DFT results

[DFT-r2SCAN] Pd₃Sr₂Si₂ (space group C2/m): width of hyperbolic range = 0.14 eV, mean interband ε2 from 800 to 2500 nm = 29
[DFT-r2SCAN] CuEu (001) (space group Pnma), outermost layer Eu, subsurface Cu: outer atoms move out from slab middle (Eu) = 0.07 Å